Calculated properties

Li<sub>2</sub>SiAs<sub>2</sub> (#72) was studied in r²SCAN, where its E above hull equals 48 meV per atom, its cohesive energy equals 3.21 eV per atom and its density ρ equals 3.18 g/cm3.